First-principles data

crystal	symmetry	functional	film's extinction coefficient k at 365 nm	film's refractive index n at 365 nm
Hf₂GeN	P6₃/mmc, hexagonal	r2SCAN, with independent particles	2.96	2.30